Calculated properties

crystal, symmetry, method, result
Gd3MnPb3Bi2, P63/mcm, PBE+U, unit cell volume (18 atoms) 500.4 Å³
MgLi2In, I4/mmm, DFT (PBEsol), unit cell volume (8 atoms) 146.6 Å³; volume per atom 18.32 Å³
Sr2GaO3Br, P4/nmm, r2SCAN meta-GGA, unit cell volume 238.4 Å³; number of atoms in the cell 14
CaCu6Au6, Immm, r2SCAN meta-GGA, unit cell volume 405.1 Å³; number of atoms in the cell 26
W3SiO8, Immm, PET-OMAD-S (machine-learned potential), unit cell volume (24 atoms) 243.2 Å³; volume per atom 10.13 Å³
AgMnNiF6, P4_2nm, PBE+U, unit cell volume (18 atoms) 240.3 Å³
Yb2Cu(SO4)2(TeO3)2, P-1, r2SCAN meta-GGA, unit cell volume (Z = 1) 296.5 Å³
Li4SnSiS6, Cm, DFT (PBEsol), unit cell volume (24 atoms) 487.5 Å³; volume per atom 20.31 Å³